Simulation summary

Compound & Symmetry & Functional & Result \\
\hline
La2Ta2O7F2 & C2/m & DFT (r2SCAN) & Fröhlich coupling constant α for electrons 5.24; e⁻ polaron binding energy 409 meV; mean longitudinal optical phonon energy 73 meV \\
BaLu6Ge7O24 & P2_1/m & DFT (r2SCAN) & Fröhlich coupling constant α for electrons 2.15; e⁻ polaron binding energy 124 meV; polaron mass for electrons 0.64 m₀; mean longitudinal optical phonon energy 56 meV \\
LiF & - & DFT (r2SCAN) & Fröhlich coupling constant α for electrons 4.68; e⁻ polaron binding energy 410 meV; polaron mass for electrons 3.0 m₀; Fröhlich coupling constant α for holes 11.8; mean longitudinal optical phonon energy 82 meV \\
CuInZrSeS2 & Cmcm & DFT (r2SCAN) & Fröhlich coupling constant α for electrons 1.82; e⁻ polaron binding energy 39 meV; polaron mass for electrons 1.1 m₀; mean longitudinal optical phonon energy 22 meV \\
C4H6O6Zn & P2_1/c & r2SCAN+rVV10 and r2SCAN & Fröhlich coupling constant α for electrons 7.83; mean longitudinal optical phonon energy 49 meV \\
RbK2TbV2O8 & P-3m1 & DFT (r2SCAN) & Fröhlich coupling constant α for electrons 5.02; e⁻ polaron binding energy 245 meV; polaron mass for electrons 7.0 m₀; Fröhlich coupling constant α for holes 7.80; mean longitudinal optical phonon energy 45 meV \\
CaSc2HfO6 & R3 & DFT (r2SCAN) & Fröhlich coupling constant α for electrons 5.17; e⁻ polaron binding energy 454 meV; Fröhlich coupling constant α for holes 4.31; stabilisation energy of the hole polaron 374 meV; mean longitudinal optical phonon energy 81 meV \\
CuAu-ordered CuAlSe2 & P-4m2 & r2SCAN+rVV10 and r2SCAN & Fröhlich coupling constant α for electrons 0.390; e⁻ polaron binding energy 15 meV; polaron mass for electrons 0.23 m₀; Fröhlich coupling constant α for holes 0.714; stabilisation energy of the hole polaron 27 meV; polaron effective mass m_p* (holes) 0.72 m₀ \\
Mg2SeS & I-42d & DFT (r2SCAN) & Fröhlich coupling constant α for electrons 0.797; e⁻ polaron binding energy 38 meV; polaron mass for electrons 0.28 m₀; Fröhlich coupling constant α for holes 2.25; stabilisation energy of the hole polaron 111 meV; mean longitudinal optical phonon energy 48 meV \\